First-principles data

compound, symmetry, case, method, specific surface energy [J/m²]
BaTi2As2O, P4/mmm, (102) surface, LDA, 1.06
(10-11) S surface, R-3, -, r2SCAN+rVV10, 0.15
Cs2KIrF6, Fm-3m, "(110) surface, 9.6 Å film", PBEsol, 0.36
(0001) SnSb₂Te₄ surface, R3m, -, r2SCAN+rVV10, 0.17